## HoRbS₂ (R3̄m), evaluated at temperature T = 600 K
r2SCAN+rVV10 results
lattice thermal conductivity within one 100 nm grain (a): 2.1 W/(m K)
lattice thermal conductivity within one 100 nm grain (b): 2.1 W/(m K)
lattice thermal conductivity within one 100 nm grain (c): 1.1 W/(m K)

## Au₂BaO₈Sr₄ (I4/mmm), evaluated at temperature T = 300 K
r²SCAN results
lattice thermal conductivity within one 100 nm grain (a): 2.7 W/(m K)
lattice thermal conductivity within one 100 nm grain (b): 2.7 W/(m K)
lattice thermal conductivity within one 100 nm grain (c): 3.6 W/(m K)

## MnO₆P₂ (C2/c), evaluated at temperature T = 300 K
r2SCAN+U results
lattice thermal conductivity within one 100 nm grain (b): 1.1 W/(m K)

## B₂K₂O₆Zr (R3̄m), evaluated at temperature T = 300 K
r²SCAN results
lattice thermal conductivity within one 100 nm grain (a): 4.1 W/(m K)
lattice thermal conductivity within one 100 nm grain (b): 4.1 W/(m K)
lattice thermal conductivity within one 100 nm grain (c): 1.9 W/(m K)

## CaO₂ (C2/c), evaluated at temperature T = 300 K
r²SCAN results
lattice thermal conductivity within one 100 nm grain (a): 8.7 W/(m K)
lattice thermal conductivity within one 100 nm grain (b): 8.5 W/(m K)
lattice thermal conductivity within one 100 nm grain (c): 7.8 W/(m K)

## ZnMnTi2O6 (R3), at 600 K
r2SCAN+U results
lattice thermal conductivity within one 100 nm grain (a): 2.9 W/(m K)
lattice thermal conductivity within one 100 nm grain (b): 2.9 W/(m K)
lattice thermal conductivity within one 100 nm grain (c): 2.2 W/(m K)